Calculated properties

- Pm-3m AuZn(110) on Pnnm InS(010), fit 3: r²SCAN+rVV10 shortest nearest-neighbour distance across the interface 2.27 Å, interface dipole -1.26 eV
- Hf3Ge(100) deposited on La4Ti3O12(10-14): r²SCAN+rVV10 shortest nearest-neighbour distance across the interface 1.97 Å, interface dipole 0.82 eV
- Sc3InN(100) deposited on TiSi2(010) (Cmcm): r²SCAN+rVV10 shortest nearest-neighbour distance across the interface 2.67 Å
- TaC(100) deposited on AgScSe2(10-10): r²SCAN+rVV10 shortest nearest-neighbour distance across the interface 2.31 Å, interface dipole -1.57 eV
- Al(111) deposited on MgSiN2(100): r²SCAN+rVV10 shortest nearest-neighbour distance across the interface 1.89 Å, interface dipole 0.65 eV
- ThTe(100) deposited on Zn2SnO4(001) [spinel (100)]: r²SCAN+rVV10 shortest nearest-neighbour distance across the interface 2.14 Å, interface dipole 0.07 eV
- NiSi2(110) deposited on Ca2Ta2O7(110): r²SCAN+rVV10 shortest nearest-neighbour distance across the interface 1.72 Å, interface dipole 0.803 eV
- Pm-3m RuAl(110) on F-43m CdS(110): r²SCAN+rVV10 shortest nearest-neighbour distance across the interface 2.34 Å, interface dipole 0.30 eV